{"formula": "Al5 In3 N7 P1", "sg": "No. 156", "case": "point defect V_Al (q = 0) (site 5 of 5), 48-atom cell", "xc": "GGA-PBEsol", "density of states within about 0.4 eV of the Fermi level [states/eV per atom]": 0.086}
{"formula": "IrSn2", "sg": "Fm-3m", "case": "In substituting for Sn, 1 in 16", "xc": "GGA-PBEsol", "density of states within about 0.4 eV of the Fermi level [states/eV per atom]": 0.449}
{"formula": "Ni1 Pt1 Ta1", "sg": "No. 12", "xc": "MS2", "remark": "doubtful: the average over energy may be far from the value at the Fermi level itself, and can even change the other way", "density of states within about 0.4 eV of the Fermi level [states/eV per atom]": 0.457}
{"formula": "Pd1 Sc2 Zn1", "sg": "No. 123", "xc": "vdW-DF-cx", "density of states within about 0.4 eV of the Fermi level [states/eV per atom]": 0.734}
{"formula": "Mg2WMoO6", "sg": "R3", "xc": "v2-sregTM", "density of states within about 0.4 eV of the Fermi level [states/eV per atom]": 0.309, "spin polarisation near the Fermi level [%]": -79.34, "largest spin moment on one atom [μB]": 2.065}
{"formula": "Au1 Pd5 Sb3", "sg": "No. 193", "case": "at 2.5 GPa", "xc": "HSE06 hybrid DFT", "density of states within about 0.4 eV of the Fermi level [states/eV per atom]": 0.306}
{"formula": "Hf3Cr2In3", "sg": "Immm", "case": "spins alternating (110) planes", "xc": "HSE06 hybrid DFT", "density of states within about 0.4 eV of the Fermi level [states/eV per atom]": 0.492, "largest spin moment on one atom [μB]": 3.507}
{"formula": "In1 Pd2 Sb1", "sg": "No. 187", "case": "point defect Si_Sb, 1 in 8", "xc": "HSEsol", "density of states within about 0.4 eV of the Fermi level [states/eV per atom]": 0.382}
{"formula": "Ba2SrCu6Al3", "sg": "C2/m", "xc": "HSE06 hybrid DFT", "remark": "doubtful: the k-mesh, or the interpolation on it, may be too coarse", "density of states within about 0.4 eV of the Fermi level [states/eV per atom]": 0.481}
{"formula": "Hf1 In3 Nb2 Ti6", "sg": "No. 65", "xc": "HSE06 hybrid DFT", "density of states within about 0.4 eV of the Fermi level [states/eV per atom]": 0.746, "highest zone-centre vibration of the computed cell [cm⁻¹]": 253.9, "energy of mixing from Ti2NbIn and Ti2HfIn in the P4/mmm structure [meV/atom]": 13.27}
{"formula": "Mo1 N2 W1", "sg": "No. 187", "case": "3 + 3 superlattice", "xc": "r2SCAN meta-GGA", "density of states within about 0.4 eV of the Fermi level [states/eV per atom]": 0.547}
{"formula": "Rh6 Sb1 Sn1", "sg": "No. 225", "case": "point defect V_Sn (q = 0), 32-atom cell", "xc": "WC", "density of states within about 0.4 eV of the Fermi level [states/eV per atom]": 1.108}
{"formula": "NbWCo10", "sg": "P312", "case": "at 1.5 GPa", "xc": "GGA-PBEsol", "density of states within about 0.4 eV of the Fermi level [states/eV per atom]": 1.344, "spin polarisation near the Fermi level [%]": -26.11, "largest spin moment on one atom [μB]": 1.032}
{"formula": "Nb2 Pt1 S8 Ti1", "sg": "No. 156", "case": "-1.2% biaxial strain in the (0001) plane", "xc": "HSE06+D3(BJ)", "density of states within about 0.4 eV of the Fermi level [states/eV per atom]": 0.269, "energy relative to the unstrained cell [meV/atom]": 3.469, "mean in-plane stress, positive in tension [GPa]": -2.724}
{"formula": "Nb3GaC2", "sg": "P63/mmc", "xc": "OFR2", "density of states within about 0.4 eV of the Fermi level [states/eV per atom]": 0.313}
{"formula": "Al1 Ga1 La2 Mg2 Y2", "sg": "No. 99", "case": "1 + 1 superlattice", "xc": "WC", "density of states within about 0.4 eV of the Fermi level [states/eV per atom]": 0.838}
{"formula": "La10 O3 Sn4", "sg": "No. 139", "case": "point defect Al_Sn (9-fold site), 1 in 8", "xc": "r2SCAN+SOC", "density of states within about 0.4 eV of the Fermi level [states/eV per atom]": 0.840}
{"formula": "Al8 As1 N2 P4 Sb1", "sg": "No. 38", "xc": "SCAN", "density of states within about 0.4 eV of the Fermi level [states/eV per atom]": 0.042}
{"formula": "Co1 Si2 Ti2", "sg": "No. 127", "xc": "r2SCAN meta-GGA", "density of states within about 0.4 eV of the Fermi level [states/eV per atom]": 0.466}
{"formula": "Ca3Ga5", "sg": "P21/m", "xc": "r2SCAN+D3(BJ)-ATM", "density of states within about 0.4 eV of the Fermi level [states/eV per atom]": 0.266}
{"formula": "Ti4SnTe8", "sg": "I-4m2", "case": "neutral Te-on-Ti antisite, 26-atom cell", "xc": "DFT-LDA", "density of states within about 0.4 eV of the Fermi level [states/eV per atom]": 0.676, "spin polarisation near the Fermi level [%]": 15.73, "net spin moment of the cell [μB]": 2.007, "largest spin moment on one atom [μB]": 0.904}
{"formula": "Ba2IrPtGe", "sg": "P4/nmm", "case": "neutral Ir vacancy, 30-atom cell", "xc": "GGA-PBEsol", "density of states within about 0.4 eV of the Fermi level [states/eV per atom]": 0.431}
{"formula": "Cd1 Sb2 Zn2", "sg": "No. 164", "xc": "WC", "density of states within about 0.4 eV of the Fermi level [states/eV per atom]": 0.296}
{"formula": "Ga1 Ir2 Zn1", "sg": "No. 225", "case": "point defect Ir_Zn (q = 0), 32-atom cell", "xc": "r2SCAN+SOC", "density of states within about 0.4 eV of the Fermi level [states/eV per atom]": 0.308}
{"formula": "Hf1 Rh6 Si4", "sg": "No. 187", "xc": "r2SCAN+SOC", "density of states within about 0.4 eV of the Fermi level [states/eV per atom]": 0.385}
{"formula": "Hf4 Si4 Ta1 W3", "sg": "No. 121", "case": "-2.25% biaxial strain in the (001) plane", "xc": "DFT-LDA", "remark": "doubtful", "density of states within about 0.4 eV of the Fermi level [states/eV per atom]": 0.454}
{"formula": "P1 Ru1 Sr1", "sg": "No. 129", "case": "point defect Ruᵢ (q = 0), 24-atom cell", "xc": "HSE06 hybrid DFT", "density of states within about 0.4 eV of the Fermi level [states/eV per atom]": 0.414}
{"formula": "Ga1 Ge7 Zr4", "sg": "No. 5", "xc": "r2SCAN meta-GGA", "density of states within about 0.4 eV of the Fermi level [states/eV per atom]": 0.226}
{"formula": "orthorhombic MnAl₆", "case": "point defect W_Mn, 1 in 4", "xc": "GGA-PBEsol", "density of states within about 0.4 eV of the Fermi level [states/eV per atom]": 0.388}
{"formula": "Al1 Se1 Zr1", "sg": "No. 129", "xc": "SCAN+rVV10", "density of states within about 0.4 eV of the Fermi level [states/eV per atom]": 0.672}
{"formula": "Sr2LaCu9", "sg": "C2/m", "xc": "HSE06 hybrid DFT", "density of states within about 0.4 eV of the Fermi level [states/eV per atom]": 0.415}
{"formula": "Au1 In1 Y1", "sg": "No. 157", "case": "point defect V_Au (q = 0) (next to 6 In and 3 Y), 27-atom cell", "xc": "HSE06 hybrid DFT", "density of states within about 0.4 eV of the Fermi level [states/eV per atom]": 0.370}